DFT results

titanium tin oxide Ti2Sn3O10 (No. 35)
functional: HSE06
calculated energy gap: 3.6 eV

K4LaTb3Se8 (R-3m)
functional: r2SCAN+rVV10
electron effective mass m*: 0.60 mₑ

garnet Y3Al5O12, Mo_i migration, charge state +2, unpaired electrons: 2
functional: HSE06
migration barrier for 3D diffusion: 1.10 eV

BaYCuCoO5 (P4mm)
functional: r2SCAN+U and HSE06
high-frequency dielectric constant: 5.05
ε_ion: 11.9
refractive index: 2.25
optical anisotropy Δn: 0.130
electronic zero-frequency reflectivity R(0): 0.148
clamped-ion polarisability: 15.6 Å³ per formula unit